Simulation summary

| Compound | Space group | Method | Nearest neighbours (Rh–Rh) [Å] | Nearest neighbours (Ho–Rh) [Å] |
|---|---|---|---|---|
| HoRh2 | Fd-3m | r2SCAN meta-GGA | 2.64 | 3.09 |